We ran r2SCAN on AuSc3O6 [P-1, No. 2] and found that its lattice constant a is 3.272 angstrom, its unit-cell parameter b is 5.285 angstrom, its unit-cell parameter c is 6.784 angstrom, its density ρ is 6.198 g/cm³, its mean distance to the closest neighbouring atom is 2.029 angstrom and its mean separation ⟨d⟩ between scandium and its 6 closest neighbors is 2.148 angstrom.